First-principles data

C14H13NO2 (P-1) was studied in r²SCAN+rVV10, where its modulus of elasticity in shear equals 4.4 GPa, its tensile modulus equals 11.6 GPa, its Poisson's ratio (μ) equals 0.33, its mass per unit volume equals 1.37 g/cm3, its B equals 10.6 GPa and its universal elastic anisotropy (AU) equals 3.2.

Within r²SCAN+rVV10, BaSrPd (C2/m) is found to have a reflectivity for light of wavelength 450 nm of 38 %, a reflectivity for light of wavelength 550 nm of 42 %, a reflectivity for light of wavelength 633 nm of 48 % and a reflectivity for light of wavelength 650 nm of 50 %.

Within r²SCAN+rVV10, Rb6OBr4 (R-3c) is found to have a mh* along c of 33 m_e.

zircon-type ScPO4 was studied in RPBE, where its E_form equals -2.68 eV per atom.

Within r2SCAN, La2RhIrAl4 (Amm2) is found to have a density of states at the Fermi level with spin-orbit coupling of 0.60 per eV per atom and a cohesive energy Ec including the spin-orbit interaction of 5.07 eV per atom.

Within r2SCAN, Mg12In6Ga (R-3) is found to have a ρλ along the worst axis of 19.7 ×10⁻¹⁶ Ω m².

CaAu2O4 (I41/a) (at 300 K) was studied in r2SCAN, where its κ_lat (a axis) equals 11 W/m·K, its lattice thermal conductivity along [010] equals 11 W/m·K and its κph ∥ c equals 12 W/m·K.

Within r²SCAN+rVV10, FrSeO2Cl (P21/m) is found to have a V/N of 26.4 Å3/atom.